Calculated properties

X2-Sc2SiO5 in C2/c, electrons by r²SCAN+SOC => Seebeck coefficient at 600 K and a carrier concentration of 1e+18 cm⁻³ -739 μV/K, Seebeck coefficient at 600 K and a carrier concentration of 1e+19 cm⁻³ -540 μV/K, Seebeck coefficient at 600 K and a carrier concentration of 1e+20 cm⁻³ -342 μV/K, Seebeck coefficient at 600 K and a carrier concentration of 1e+21 cm⁻³ -143 μV/K
triclinic C11H14BrNO2 in P-1, #2 by r²SCAN+rVV10 => per-atom electron population of the occupied C(2p) states 2.8, centre of gravity of the occupied C 2p states with respect to the top of the valence band -4.44 eV, per-atom electron population of the occupied H(1s) states 0.7, centre of gravity of the occupied H 1s states with respect to the top of the valence band -5.33 eV, per-atom electron population of the occupied O(2p) states 4.8, centre of gravity of the occupied O 2p states with respect to the top of the valence band -2.94 eV
monoclinic Hf2Se3S3 in Pm, #6 by r²SCAN+SOC (remark: The undoped crystal's own electrons and holes change the coefficient by 10 μV/K or more up to 10¹⁸ per cm³ at 600 K and up to 10¹⁹ at 900 K, and the second set's often at heavier doping and lower temperature too. Those values hang on the gap, and on giving electrons and holes the same relaxation time. r2SCAN usually makes a gap too narrow. HSE06 gives these bands a gap of 1.21 eV) => undoped electrical conductivity over relaxation time along the best-conducting direction at 600 K 0.013 ×10¹⁸ per Ω m s, undoped electrical conductivity over relaxation time along the best-conducting direction at 900 K 0.26 ×10¹⁸ per Ω m s, second-highest principal conductivity over scattering time at 600 K without doping 0.010 ×10¹⁸ per Ω m s, second-highest principal conductivity over scattering time at 900 K without doping 0.21 ×10¹⁸ per Ω m s, undoped conductivity-to-relaxation-time ratio in the third most conductive principal direction at 600 K 0.00045 ×10¹⁸ per Ω m s, undoped conductivity-to-relaxation-time ratio in the third most conductive principal direction at 900 K 0.0067 ×10¹⁸ per Ω m s
Fe60Ti19Si7B14 glass by r²SCAN (remark: a learned potential made the glass; this method failed its lab check) => lattice thermal conductivity at 300 K 0.86 W/m·K
yavapaiite-type BaSn(PO4)2 by HSE => calculated bandgap energy 6.02 eV; vs experimental value: optical gap = 3.65 eV (UV absorption edge, UV-Vis absorption)
Ge3S4Te2 in P3m1, +1% biaxial strain in the (0001) plane by PBEsol+D3(BJ) => average DOS within approximately ±0.2 eV of the Fermi level 0.521 states/eV per atom
orthorhombic SiAsSe in Pnna, #52, at 300 K by r²SCAN+rVV10 => phonon frequency below which 50% of the heat is carried 41 cm-1, phonon frequency below which 90% of the heat is carried 116 cm-1
tetragonal FePt(101) on an orthorhombic Te2SO7(110) substrate by r²SCAN+rVV10 (remark: this method failed a lab check: work of separation) => work of separation W_sep 1.10 J m⁻²
tetragonal CoRuGa2 in P4/mmm, #123 by r²SCAN => R at λ = 450 nm 42 %, R at λ = 550 nm 45 %, R at λ = 633 nm 50 %, R at λ = 650 nm 51 %
Cr2CAs in R-3m by r²SCAN => R at λ = 450 nm 51 %, R at λ = 550 nm 56 %, R at λ = 633 nm 58 %, R at λ = 650 nm 58 %
rhombohedral CoAuO2 in R-3m, #166, wavelength: 530, thickness: 600, diameter: 10, bias: 0.5, gap: HSE06, bands: semilocal by AMSET (on r²SCAN+U's bands) => electron mobility in the photodiode 305.1 cm2/V·s, hole drift mobility in the photodiode 383.2 cm2/V·s
K(110) in contact with anti-CdI2-structured Ta2C(0001) by r²SCAN+rVV10 => work of separation W_sep 1.20 J m⁻², work of adhesion W_ad (at most 2γ_metal) 0.26 J m⁻², angle of contact 0 deg, equilibrium interfacial distance d_0 3.21 angstrom
trigonal BaPdIrO6 in P312, #149 by r²SCAN => site-averaged Ir spin moment (incl. induced contributions) 3 μB
triclinic CN5S5O3F in P-1, #2 by r²SCAN+rVV10 => convex hull distance ΔE_hull 366 meV per atom, crystal binding energy relative to isolated atoms 3.97 eV/atom, D_calc 2.30 g/cm3
Al2O3, Co migration by the interstitial mechanism, corundum, charge +3 by RPA+ on HSE06's orbitals (remark: At the highest saddle the closed shell isn't the lowest electronic state; If the spin changes on the way, to 4 unpaired electrons, the barrier in r2SCAN in the smaller cell could be as low as 4.15 eV; If the spin changes on the way, to 2 unpaired electrons, the barrier in r2SCAN could be as low as 3.87 eV; If the spin changes on the way, to 2 unpaired electrons, the barrier in HSE06 could be as low as 3.60 eV; this method missed its lab check) => migration energy along the [0 0 1] direction 4.57 eV
D023 HfAl3 in I4/mmm, #139 by r²SCAN => electronic density of states N(E_F) with SO coupling 0.27 per eV per atom, cohesive energy including spin-orbit coupling 4.64 eV/atom
monoclinic TlAg3F7 in Cm, #8 by HSE => size of the largest magnetic moment inside any silver atomic sphere 0.32 μB, size of the largest magnetic moment inside any fluorine atomic sphere 0.13 μB
MgZnSe2 in P3m1, holes by r²SCAN+SOC => Seebeck coefficient at 900 K and a carrier concentration of 1e+18 cm⁻³ 723 μV/K, Seebeck coefficient at 900 K and a carrier concentration of 1e+19 cm⁻³ 525 μV/K, Seebeck coefficient at 900 K and a carrier concentration of 1e+20 cm⁻³ 329 μV/K, Seebeck coefficient at 900 K and a carrier concentration of 1e+21 cm⁻³ 154 μV/K
triclinic Fe(N2H5)2(SO4)2 in P-1, #2 by r²SCAN+U+rVV10 => O rms displacement from equilibrium along a, ⟨u_a²⟩^(1/2), at 298 K 0.128 angstrom, b-axis RMS displacement of O at 298 K 0.124 angstrom
hexagonal La6GaSb2 in P-62m, #189 by r²SCAN+rVV10 => net spin magnetic moment including spin–orbit interaction 6.21 μB per formula unit
α-Mg2V2O7 in P2_1/c, #14 by r²SCAN+U => D_calc 3.39 g/cm3, ΔE vs. competing phases -10 meV per atom; vs experimental value: Mg2V2O7 (triclinic, P-1): density = 3.1 g/cm³
RbPa2P3 in P-3m1, (0001) surface by r²SCAN => surface energy per unit area 0.51 J m⁻²
orthorhombic KNa2ZnF5 in Immm, #71 by r²SCAN => electron band mass 0.55 m0
N in R-3c by r²SCAN+rVV10 => enthalpy of formation -0.05 eV/atom
SrAg2Se2 in P-3m1, electrons by r²SCAN+SOC => Seebeck coefficient at 600 K and a carrier concentration of 1e+18 cm⁻³ -339 μV/K, Seebeck coefficient at 600 K and a carrier concentration of 1e+19 cm⁻³ -160 μV/K, Seebeck coefficient at 600 K and a carrier concentration of 1e+20 cm⁻³ -52 μV/K
tetragonal MgGa2SnN4 in I-42m, #121, holes by HSE06+SOC => Seebeck coefficient at 600 K and a carrier concentration of 1e+18 cm⁻³ 736 μV/K, Seebeck coefficient at 600 K and a carrier concentration of 1e+19 cm⁻³ 538 μV/K, Seebeck coefficient at 600 K and a carrier concentration of 1e+20 cm⁻³ 342 μV/K, Seebeck coefficient at 600 K and a carrier concentration of 1e+21 cm⁻³ 161 μV/K
film of MoW on ZrO2 by r²SCAN with HSE06 band edges (remark: a learned potential made the glass; doubtful) => hole injection barrier 3.965 eV
BiPtTe in P213 by r²SCAN => T_c assuming an effective Coulomb repulsion μ* of 0.10 0.68 K, T_c assuming an effective Coulomb repulsion μ* of 0.16 0.14 K
tetragonal ScMgCo in I4mm, #107 by r²SCAN => Drude plasma energy ħΩ_p 3.61 eV, v_F,rms 4.43 ×10⁵ m/s, interconnect figure of merit ρλ 19.8 ×10⁻¹⁶ Ω m², lowest free-carrier plasma energy 3.38 eV, maximum plasma frequency 3.72 eV, ρλ product along the best axis 17.6 ×10⁻¹⁶ Ω m²
amorphous Hf66Si34 oxide by r²SCAN+rVV10 (remark: a learned potential made the glass) => material density 6.834 g/cm3, elastic modulus (E) 106.375 GPa, cation coordination number (mean) 5.405, mean bond length 1.981 angstrom, energy of formation -3.431 eV/atom
orthorhombic K2Co3S4 in Fmmm, #69 by r²SCAN => average K Bader charge 0.82 e, average Co Bader charge 0.54 e, average S Bader charge -0.82 e
triclinic Li2ZnGeTe2Se2 in P1, #1 by B3LYP => calculated bandgap energy 2.55 eV